{"compound": "Ni5Ir2GaSi2", "space_group": "P4/mbm, no. 127", "method": "DFT (r2SCAN)", "Vzz(Ga) [×10²¹ V/m²]": -8.95, "EFG asymmetry parameter η at the Ga site": 0.00, "Ga quadrupolar coupling magnitude [MHz]": 37.0, "highest zero-field quadrupole resonance frequency of the Ga nuclei [MHz]": 18.5, "Vzz(Si) [×10²¹ V/m²]": 1.26}
{"compound": "ordered Mg0.25Zn0.75", "space_group": "P6_3/mmc, no. 194", "method": "DFT (r2SCAN)", "Vzz(Mg) [×10²¹ V/m²]": -0.41, "EFG asymmetry parameter η at the Mg site": 0.00, "Mg quadrupolar coupling magnitude [MHz]": 1.97, "highest zero-field quadrupole resonance frequency of the Mg nuclei [MHz]": 0.592}
{"compound": "CuMnPu2O8", "space_group": "Cmmm, no. 65", "method": "r²SCAN+U", "Vzz(Cu) [×10²¹ V/m²]": -7.92, "EFG asymmetry parameter η at the Cu site": 0.98, "Cu quadrupolar coupling magnitude [MHz]": 42.1, "highest zero-field quadrupole resonance frequency of the Cu nuclei [MHz]": 24.2, "Vzz(Mn) [×10²¹ V/m²]": -3.61, "EFG asymmetry parameter η at the Mn site": 0.47}
{"compound": "Rh3AuB", "space_group": "R-3m, no. 166", "method": "DFT (r2SCAN)", "Vzz(Rh) [×10²¹ V/m²]": -1.48, "Vzz(B) [×10²¹ V/m²]": -0.47, "EFG asymmetry parameter η at the B site": 0.00, "B quadrupolar coupling magnitude [MHz]": 0.463, "highest zero-field quadrupole resonance frequency of the B nuclei [MHz]": 0.231}
{"compound": "CaVF4", "space_group": "I4_1md, no. 109", "method": "r²SCAN+U", "Vzz(Ca) [×10²¹ V/m²]": 3.52, "EFG asymmetry parameter η at the Ca site": 0.03, "Ca quadrupolar coupling magnitude [MHz]": 3.47, "highest zero-field quadrupole resonance frequency of the Ca nuclei [MHz]": 0.744, "Vzz(V) [×10²¹ V/m²]": -0.71, "EFG asymmetry parameter η at the V site": 0.10}
{"compound": "ScAg3Zn4", "space_group": "P4/mmm, no. 123", "method": "DFT (r2SCAN)", "Vzz(Sc) [×10²¹ V/m²]": -0.92, "EFG asymmetry parameter η at the Sc site": 0.00, "Sc quadrupolar coupling magnitude [MHz]": 4.87, "highest zero-field quadrupole resonance frequency of the Sc nuclei [MHz]": 1.04, "Vzz(Zn) [×10²¹ V/m²]": -0.95, "EFG asymmetry parameter η at the Zn site": 0.41}
{"compound": "Rb2Al2O(PO4)2", "space_group": "P-1", "method": "DFT (r2SCAN)", "Vzz(Rb) [×10²¹ V/m²]": 4.09, "EFG asymmetry parameter η at the Rb site": 0.86, "Rb quadrupolar coupling magnitude [MHz]": 13.2, "highest zero-field quadrupole resonance frequency of the Rb nuclei [MHz]": 7.37, "Vzz(Al) [×10²¹ V/m²]": -2.43, "EFG asymmetry parameter η at the Al site": 0.03}
{"compound": "Sr2Ag2SeSF2", "space_group": "P4mm, no. 99", "method": "DFT (r2SCAN)", "Vzz(Ag) [×10²¹ V/m²]": -1.58, "EFG asymmetry parameter η at the Ag site": 0.96, "Vzz(Se) [×10²¹ V/m²]": 10.9, "EFG asymmetry parameter η at the Se site": 0.00, "Vzz(S) [×10²¹ V/m²]": 2.76, "EFG asymmetry parameter η at the S site": 0.00}